r2SCAN predicts that Au2IrLa4 in C2/m has a calculated fundamental gap including spin–orbit effects of 0.00 eV.
HSE06 predicts that TiGe7O16 in Fmmm has a calculated fundamental gap including spin–orbit effects of 3.81 eV, a ρ of 5.97 g/cm^3 and an energy above the lowest-energy combination of other phases of 17 meV atom⁻¹.
r2SCAN gives AlGaAu5 in Imma a calculated fundamental gap including spin–orbit effects of 0.00 eV.
r2SCAN gives SnRh in P63/mmc a calculated fundamental gap including spin–orbit effects of 0.00 eV.
HSE06 gives ScLa3K4S8 in R-3m a calculated fundamental gap including spin–orbit effects of 3.08 eV.
r²SCANh gives PdHg5Ag12Ge6S24 in P1 a calculated fundamental gap including spin–orbit effects of 1.11 eV and an energy above the lowest-energy combination of other phases of 24 meV atom⁻¹.
r2SCAN gives ZnCu3Te4 in P-43m a calculated fundamental gap including spin–orbit effects of 0.00 eV.
HSE06 gives V8AgK7Te8O48 in P-3 a calculated fundamental gap including spin–orbit effects of 2.29 eV.